First-principles data

r2SCAN run on Ba3Au2Sn3 (Cmcm) finished: mean Bader basin volume (Ba) = 29.9 Å³, mean Bader basin volume (Au) = 33.2 Å³, mean Bader basin volume (Sn) = 37.8 Å³
r2SCAN+rVV10 with HSE06 band edges run on ordered Mg0.5Cd0.5Te (#122), Cd_i, in the growth environment that most promotes this defect (remark: further charges may be stable) finished: formation energy with Fermi level at valence band top (charge +1) = 0.46 eV, formation energy with Fermi level at valence band top (charge 0) = 2.06 eV
r2SCAN with spin–orbit coupling run on Rb3Sb2Br9 (#164) finished: undoped conductivity over relaxation time (900 K) = 8.3e-05 ×10¹⁸ per Ω m s
rev-vdW-DF2 run on HfNi6Al (#187), in the unit cell of HfNi6Sn finished: calculated band gap = 0.00 eV